Calculated properties

crystal	space group	case	functional	vibrational free energy at 600 K by SCPH in a potential corrected to r2SCAN+U [meV per atom]	vibrational entropy at 600 K by SCPH in a potential corrected to r2SCAN+U [J/(mol K)]	anharmonicity σ, without zero-point motion, at 600 K by SCPH in a potential corrected to r2SCAN+U
W3TiK2O12	Pn-3m	temperature: 600	self-consistent phonons (a learned potential corrected by r²SCAN+U, on DFT's structure as the potential relaxed it when warm)	-46.1	605	0.55